First-principles data

compound	space group	method	unit cell volume (hexagonal axes) [Å³]	number of formula units Z
CsCdN3O6	R3, rhombohedral	r²SCAN	486.3	3